{"compound": "Cs2Mg(SCN)4·2H2O", "space_group": "C2/c, monoclinic", "method": "r2SCAN+rVV10", "calculated band gap [eV]": 4.3}